## Cl2 N2 Nb1 Sc1 [P-6m2]
rSCAN results
volume of the conventional unit cell: 104.5 Å³
number of formula units Z: 1

## TaNb2Si2C5 [P3m1]
HSEsol results
volume of the unit cell: 123.6 Å³
number of atoms in the cell: 10
volume per atom: 12.36 Å³

## C6Al2Cl10N2S4 [P-1]
PET-OMAD-S+D3(BJ) (machine-learned potential) results
unit cell volume (Z = 1): 493.3 Å³
volume per atom: 20.55 Å³

## bcc Rb
optB88-vdW results
volume of the unit cell (2 atoms): 142.7 Å³
volume per atom: 71.35 Å³

## Ge1 O1 [Pca2_1]
rVV10 results
cell volume: 134.8 Å³
number of formula units Z: 4

## Cs1 I5 Ni1 Rb1 [Imm2]
HSE06 results
cell volume (Z = 2): 735.9 Å³

## C1 Si7 [Pm]
Tersoff (force field) results
cell volume V: 135.6 Å³
number of formula units Z: 1

## rock-salt ZrN [Fm-3m]
LDA results
cell volume: 93.00 Å³
number of formula units Z: 4

## Br1 Li1 [P6_3/mmc]
PBE results
unit-cell volume: 83.28 Å³
number of atoms in the cell: 4

## Cu2 K1 P2 Y1 [P-3m1]
r²SCAN results
volume of the unit cell: 120.4 Å³
number of atoms in the cell: 6

## Y5ZrAl3Si6 [Cmmm]
r²SCAN results
unit cell volume (60 atoms): 1181 Å³
volume per atom: 19.69 Å³

## Co1 Mn3 Si1 [P2_13]
PBE results
unit-cell volume (Z = 4): 229.0 Å³

## alpha-FeB2O4
r²SCAN results
unit-cell volume (56 atoms): 457.5 Å³
volume per atom: 8.170 Å³

## Ti2Au2N [P-3m1]
r²SCAN results
volume of the conventional unit cell: 71.45 Å³
number of formula units Z: 1

## C40 VSi2 [P6422]
RPBE results
unit cell volume (Z = 3): 116.9 Å³
volume per atom: 12.99 Å³

## Al1 Cu3 [I4/mmm]
LDA results
cell volume (8 atoms): 92.12 Å³